Ni5SbP [P4/mmm] by r²SCAN => free-carrier plasma energy without interband screening 4.39 eV, minimum unscreened ħω_p over polarizations 4.30 eV, LSPR quality factor −ε′/ε″ (λ = 633 nm) 0.26, absorptance averaged over the solar spectrum in the opaque limit 42 %, daylight transmission at 10 nm thickness 31 %, average imaginary part of the interband relative permittivity (800–2500 nm) 30
Bi₃In₅S₁₂ [C2/m, #12], missing Bi atom (VBi), Wyckoff 4i, at 0.45 0 0.29 in direct coordinates by r2SCAN with HSE06 band edges (remark: further charges may be stable) => zero-phonon line for hole capture in charge state 0 1.24 eV
TcSbO₂F₈ [P2₁/c, #14], (10-1) face, terminated by O (out of OF₂) over O, F (out of OF₂), Tc (out of TcF), 2 F, F, 2 F, F (out of TcF), OF (out of OF₂), Sb, O, Sb, 2 F (out of OF₂) and TcF by r2SCAN+rVV10 => surface energy per unit area 0.22 J/m2
β-lead tellurite by HSE06+D3 => formation energy per atom -1.10 eV/atom
SrLaON [Pbcm, #57] by HSE => theoretical bandgap 2.07 eV
SrPd2Bi [Pna21] by r²SCAN => abs(C_Q) for Bi 321 MHz, highest nuclear quadrupole resonance frequency of bismuth 52.4 MHz
NaLi2Rh3S6 [R-3], +1.6% uniaxial strain along [0001], other dimensions held by r²SCAN => harmonic average of the effective mass of holes over crystal directions 1.360 mₑ, E_strain 1.231 meV/atom, uniaxial stress (tension positive) 1.464 GPa
orthorhombic zirconium tungsten phosphate by HSE => ion-clamped dielectric constant 2.90, refractive index (RI) 1.70, birefringence δ 0.038, sub-bandgap reflectance 0.067, electronic polarizability α_e 24.9 Å³ per formula unit
C₅FeSe₅ [C2/c, #15], (100) biaxial strain, ε = +1% by r2SCAN+rVV10 => V/N 24.8 Å³ per atom
Hf₃NiAu₂Zn₃ [P-62m, #189] by r²SCAN => plasma frequency ω_p 3.37 eV, Fermi velocity v_F (rms) 3.63 ×10⁵ m/s, ρλ 17.2 ×10⁻¹⁶ Ω m², smallest principal plasma frequency 1.75 eV, maximum plasma frequency 5.29 eV, resistivity–mean free path product along the best axis 7.18 ×10⁻¹⁶ Ω m²
Ta₂Ru₅SnB₂ [P4/mbm, #127] by r²SCAN => Fermi-level density of states 0.29 per eV per atom
SrNiSi₂O₆ [C2/c, #15] by r2SCAN+U => F_vib including zero-point energy at 50 K 85 meV/atom, F_vib including zero-point energy at 100 K 84 meV/atom, F_vib including zero-point energy at 200 K 77 meV/atom, F_vib including zero-point energy at 298 K 63 meV/atom, F_vib including zero-point energy at 600 K -11 meV/atom, F_vib including zero-point energy at 1000 K -161 meV/atom